Calculated properties

## FrSc(CO3)2 in C2/c
r2SCAN results
r2SCAN band gap before spin-orbit correction: 3.97 eV

## Sr2Sn in Fm-3m
r2SCAN results
r2SCAN band gap before spin-orbit correction: 0.71 eV